Computed values

trigonal Cr4V2O9 (P-3c1) by r²SCAN+U -> vibrational contribution to the entropy at 50 K 4 J/(mol K), vibrational contribution to the entropy at 100 K 30 J/(mol K), vibrational contribution to the entropy at 200 K 120 J/(mol K), vibrational contribution to the entropy at 298 K 214 J/(mol K), vibrational contribution to the entropy at 600 K 434 J/(mol K), vibrational contribution to the entropy at 1000 K 614 J/(mol K)
monoclinic NiPd3Cu6 (P2_1/m) by r²SCAN -> energy above the convex hull 39 meV atom⁻¹, crystal binding energy relative to isolated atoms 4.09 eV per atom, DOS at E_F 0.30 per eV per atom, γ_bare 7.1 mJ/(mol K²), crystal density 10.14 g/cm³
rhombohedral Sr6ScAl(BO3)6 (R-3) by r²SCAN -> vibrational contribution to the entropy at 50 K 32 J/(mol K), vibrational contribution to the entropy at 100 K 134 J/(mol K), vibrational contribution to the entropy at 200 K 358 J/(mol K), vibrational contribution to the entropy at 298 K 550 J/(mol K), vibrational contribution to the entropy at 600 K 979 J/(mol K), vibrational contribution to the entropy at 1000 K 1347 J/(mol K)
tetragonal Ru4CoAu4 (I4/mmm), -3.6% biaxial strain in the (100) plane by PBEsol+DMFT -> electronic specific-heat coefficient γ 65.448 mJ/(mol K²)
C36 HfFe2 (P6_3/mmc) by r²SCAN -> energy above the convex hull 8 meV atom⁻¹, crystal binding energy relative to isolated atoms 5.48 eV per atom, DOS at E_F 0.52 per eV per atom, γ_bare 3.63 mJ/(mol K²), crystal density 11.06 g/cm³, formation enthalpy with spin-orbit coupling -0.252 eV per atom
orthorhombic Ba3CoRu2O9 (Cmcm) by r²SCAN+U -> vibrational contribution to the entropy at 50 K 30 J/(mol K), vibrational contribution to the entropy at 100 K 104 J/(mol K), vibrational contribution to the entropy at 200 K 244 J/(mol K), vibrational contribution to the entropy at 298 K 357 J/(mol K), vibrational contribution to the entropy at 600 K 590 J/(mol K), vibrational contribution to the entropy at 1000 K 774 J/(mol K)
orthorhombic Rh4Pt (Immm) by r²SCAN -> energy above the convex hull 7 meV atom⁻¹, crystal binding energy relative to isolated atoms 5.50 eV per atom, DOS at E_F 1.36 per eV per atom, γ_bare 16.00 mJ/(mol K²), crystal density 14.36 g/cm³, formation enthalpy with spin-orbit coupling -0.016 eV per atom
orthorhombic V3CrAl5 (Imm2) by PBEsol+DMFT -> electronic specific-heat coefficient γ 32.841 mJ/(mol K²)
tetragonal Li3AuO3 (P4_2/mnm) by r²SCAN -> C_V,m at 50 K 18.2 J/(mol K), C_V,m at 100 K 43.4 J/(mol K), C_V,m at 200 K 95.9 J/(mol K), C_V,m at 298 K 128.1 J/(mol K), C_V,m at 600 K 160.3 J/(mol K), C_V,m at 1000 K 169.4 J/(mol K)
orthorhombic Dy2Ni2In (Cmmm) by r²SCAN -> energy above the convex hull 0.0 meV atom⁻¹, DOS at E_F 0.53 per eV per atom, γ_bare 6.20 mJ/(mol K²), crystal density 9.24 g/cm³
Si3C (P-4m2) by r²SCAN -> vibrational contribution to the entropy at 50 K 1.6 J/(mol K), vibrational contribution to the entropy at 100 K 9.6 J/(mol K), vibrational contribution to the entropy at 200 K 33.6 J/(mol K), vibrational contribution to the entropy at 298 K 58.0 J/(mol K), vibrational contribution to the entropy at 600 K 115.6 J/(mol K), vibrational contribution to the entropy at 1000 K 163.6 J/(mol K)
rhombohedral Lu3Mg2MnS8 (R-3m) by r²SCAN -> energy above the convex hull 50 meV atom⁻¹, crystal binding energy relative to isolated atoms 4.94 eV per atom, DOS at E_F 0.20 per eV per atom, γ_bare 6.6 mJ/(mol K²), crystal density 4.67 g/cm³
monoclinic La3PdC (C2/m) by r²SCAN -> energy above the convex hull 52 meV atom⁻¹, crystal binding energy relative to isolated atoms 5.12 eV per atom, DOS at E_F 0.85 per eV per atom, γ_bare 10.00 mJ/(mol K²), crystal density 6.69 g/cm³
Cu7In3-based alloy with site fractions of 6/28 Ag on the Cu sublattice and 2/12 Zn on the In sublattice by r²SCAN -> volume change on formation from the elements -7.35 %, Δ_fH -0.0220 eV/atom, ΔE vs. competing phases 0.024 eV/atom
Zr5Ru4Au (P4/mmm) by r²SCAN -> energy above the convex hull 30 meV atom⁻¹, crystal binding energy relative to isolated atoms 6.37 eV per atom, DOS at E_F 0.41 per eV per atom, γ_bare 9.8 mJ/(mol K²), crystal density 9.83 g/cm³, formation enthalpy with spin-orbit coupling -0.672 eV per atom
tetragonal Cu12Ga3Si (P4/mmm) by r²SCAN -> energy above the convex hull 18 meV atom⁻¹, crystal binding energy relative to isolated atoms 3.83 eV per atom, DOS at E_F 0.28 per eV per atom, γ_bare 10.7 mJ/(mol K²), crystal density 8.64 g/cm³